Calculated properties

According to DFT-HSE06, Pb in place of Ge at the interface of GaAs on Ge(001) (1.55×10¹⁴ per cm²) has a segregation energy from bulk Ge of -0.21 eV and a band offset shift (GaAs − Ge) of 0.07 eV.

At the DFT-r2SCAN level, NiSi0.5Ge0.5(010)/Si0.5Ge0.5(001) contact with Ir_Ni at the interface (0.81×10¹⁴ cm⁻²) (remark: an idealized interface; this method failed its lab check) shows a ΔE_seg (NiSi0.5Ge0.5 bulk → interface) of -0.33 eV.